DFT results

Compound	Space group	Method	Remark	Result
Ca4LaBiTa2O12	P21	Boltzmann equation in r2SCAN	-	wave-like tunneling fraction of the lattice thermal conductivity at room temperature from the Boltzmann transport equation with r2SCAN 28.02 %; ratio of maximum to minimum directional lattice thermal conductivity at room temperature from the Boltzmann transport equation with the r2SCAN functional 1.04; minimum over directions of the lattice thermal conductivity κl at room temperature from r2SCAN Boltzmann transport 2.09 W/(m·K); r2SCAN average phonon linewidth-to-frequency ratio at room temperature 3.3 %; lattice thermal conductivity (κxx + κyy + κzz)/3 at room temperature in r2SCAN 2.13 W/(m·K)
Rb2BaPuO5	Immm	r2SCAN+U	-	formation energy relative to the convex hull 20 meV atom⁻¹; crystallographic density Dx 6.06 g/cm^3
CsMgSbCl6	P312	r2SCAN+rVV10	-	formation energy relative to the convex hull 56 meV atom⁻¹; E_coh per atom 3.21 eV atom⁻¹; crystallographic density Dx 2.73 g/cm^3; formation enthalpy with spin-orbit coupling -1.735 eV atom⁻¹
AuSn3Sb2	Immm	r2SCAN+rVV10	metallic, and in good metals electrons carry most of the heat	bulk modulus divided by modulus of rigidity 2.68; speed of sound (longitudinal) 3.33 km s⁻¹; transverse acoustic velocity 1.66 km s⁻¹; mean acoustic wave velocity 1.87 km s⁻¹; ΘD 188 K; minimum lattice thermal conductivity κ_min 0.43 W/(m·K)